DFT results

Calculations on TaNbSi in No. 69 with WC yield a unit-cell volume of 383.5 Å³ and a number of formula units Z of 8. Calculations on ScTaCl8 in No. 3 with LDA yield a unit-cell volume of 239.2 Å³ and a number of atoms in the cell of 10. Calculations on TiNb15 in No. 221 with r²SCAN+D3(BJ)-ATM yield a unit-cell volume (16 atoms) of 284.5 Å³. With r2SCAN, we obtain for Co3S4 in C2/m a unit-cell volume (14 atoms) of 203.7 Å³.